Calculated properties

Ta2NiS6 (space group P-3m1)
functional: r2SCAN+rVV10
crystal density: 6.10 g cm⁻³
E$_{hull}$ (compound itself excluded from the hull): 61 meV atom⁻¹
cohesive energy E$_{c}$: 5.37 eV per atom
electronic DOS g(E$_{F}$): 0.43 per eV per atom

AgSi$_{2}$Te$_{4}$ (space group P2/c, monoclinic), spin polarization neglected
functional: r2SCAN+rVV10
crystal density: 5.13 g cm⁻³
cohesive energy E$_{c}$: 3.33 eV per atom

CeGa$_{2}$ (space group P6/mmm, hexagonal)
functional: r²SCAN
crystal density: 6.83 g cm⁻³
E$_{hull}$ (compound itself excluded from the hull): 11 meV atom⁻¹
cohesive energy E$_{c}$: 3.94 eV per atom

Nd-Rh-In compound NdRhIn2 (space group Cmcm)
functional: PBEsol
crystal density: 9.03 g cm⁻³
E$_{hull}$ (compound itself excluded from the hull): -19 meV atom⁻¹
electronic DOS g(E$_{F}$): 0.57 per eV per atom

CsPbSe$_{4}$V (space group P2$_{1}$2$_{1}$2$_{1}$, orthorhombic)
functional: r2SCAN+rVV10
crystal density: 5.23 g cm⁻³
E$_{hull}$ (compound itself excluded from the hull): 2 meV atom⁻¹
cohesive energy E$_{c}$: 3.73 eV per atom

Co$_{2}$Ge$_{4}$Ni$_{2}$Ti$_{3}$Zr (space group Pm, monoclinic)
functional: r²SCAN
crystal density: 7.462 g cm⁻³
average nearest-neighbor distance: 2.450 Å
cell parameter a: 6.322 Å
cell parameter along the b axis: 3.771 Å
unit-cell parameter c: 7.100 Å
cell angle beta (conventional cell): 90.31 degrees

Hf$_{3}$O$_{8}$Zr (space group P2, monoclinic)
functional: r²SCAN
crystal density: 8.48 g cm⁻³
E$_{hull}$ (compound itself excluded from the hull): 31 meV atom⁻¹
cohesive energy E$_{c}$: 7.71 eV per atom

Sr2NiRh2 (space group Cmce)
functional: r²SCAN
crystal density: 6.68 g cm⁻³
E$_{hull}$ (compound itself excluded from the hull): 11 meV atom⁻¹
cohesive energy E$_{c}$: 4.02 eV per atom
electronic DOS g(E$_{F}$): 0.50 per eV per atom

TiMnSb (space group P4/nmm)
functional: r²SCAN
crystal density: 6.74 g cm⁻³
E$_{hull}$ (compound itself excluded from the hull): -26 meV atom⁻¹
cohesive energy E$_{c}$: 3.89 eV per atom
electronic DOS g(E$_{F}$): 0.43 per eV per atom

NiRhCuSb (space group F-43m)
functional: r²SCAN
remark: elastically unstable
crystal density: 10.3 g cm⁻³

a-Ge$_{0.18}$Si$_{0.2}$Sb$_{0.06}$S$_{0.56}$
functional: a learned potential
density (d): 2.446 g cm⁻³
number density n: 33.510 atoms/nm³
mean coordination number ⟨r⟩: 2.803

FePd$_{9}$Ti$_{2}$ (space group P4/mmm, tetragonal)
functional: r²SCAN
crystal density: 10.48 g cm⁻³
E$_{hull}$ (compound itself excluded from the hull): -1 meV atom⁻¹
cohesive energy E$_{c}$: 4.75 eV per atom
electronic DOS g(E$_{F}$): 0.26 per eV per atom